Calculated properties

Within r2SCAN, Ni9Sb2As (space group P4/mmm, tetragonal) is found to have a G-modulus of 64.2 GPa, an elastic modulus of 173 GPa, a Poisson coefficient of 0.35, a mass per unit volume of 9.66 g/cm^3, a bulk modulus −V(∂P/∂V) of 186 GPa and a universal elastic anisotropy index of 0.07.